First-principles data

According to PET-OMAD-S (machine-learned potential), trigonal C3Si2Sn (P3m1) has a unit cell volume of 74.72 Å³ and a number of formula units Z of 1. According to HSE, Li15Lu16AuO32 (Pmm2) has a unit cell volume of 783.4 Å³ and a number of atoms in the cell of 64. At the GGA-PBEsol level, tetragonal BaLa2O2 (I4/mmm) shows a cell volume of 329.1 Å³ and a number of formula units Z of 2. According to r²SCAN, orthorhombic Ag2Rb2Se4Ti (C222) has a cell volume V of 526.9 Å³, a number of atoms in the cell of 18 and a volume per atom of 29.27 Å³.